Computed values

TlBiCl6 (C2/m, no. 12) by G0W0@r2SCAN => computed Eg^QP (G₀W₀) 3.02 eV
GaAlSeS2 (P-3m1, no. 164) by G0W0@r2SCAN => computed Eg^QP (G₀W₀) 2.95 eV
SnGe2S6 (Ccce, no. 68) by G0W0@r2SCAN => computed Eg^QP (G₀W₀) 2.36 eV